| Compound | Space group | Case | Method | Result |
|---|---|---|---|---|
| YAl3Te6 (yttrium aluminum telluride) | P2/m, monoclinic | spin polarisation off | r2SCAN+rVV10 | calculated least direct gap 1.22 eV |
| Dy2Co3Ge5 (dysprosium cobalt germanide) | C2/c, monoclinic | - | r2SCAN | resistivity times mean free path along worst axis 27.3 ×10⁻¹⁶ Ω m²; spin polarisation of current 33 % |